Computed values

RbTlAc2Te4 (R-3m)
functional: r²SCAN+rVV10
unit-cell volume (hexagonal axes): 995.0 Å³
number of atoms in the cell: 24
volume per atom: 41.46 Å³

ZrMoSiGe (Pmmm)
functional: GGA-PBE
unit cell volume (4 atoms): 67.69 Å³